First-principles data

| Compound | Symmetry | Theory | Density of electronic states at ε_F [per eV per atom] |
|---|---|---|---|
| Y-Sc-Ag compound YSc2Ag | Immm | DFT (r2SCAN) | 1.32 |
| Ti-V-W compound TiVW6 | P4/mmm | DFT (r2SCAN) | 0.51 |
| TiPtGa2 | P4/mmm | DFT (r2SCAN) | 0.47 |
| Ca-La-In compound Ca5LaIn4 | P4/mmm | DFT (r2SCAN) | 0.68 |
| Sr-Ir-Ga compound Sr3Ir4Ga2 | C2/m | DFT (r2SCAN) | 0.40 |
| Pd6ZnSb | P4/mmm | DFT (r2SCAN) | 0.64 |
| La-Mg-Al compound LaMg4Al2 | Cmmm | DFT (r2SCAN) | 0.43 |
| zirconium titanium copper nitride (Zr2Ti4Cu3N3) | C2/c | DFT (r2SCAN) | 0.62 |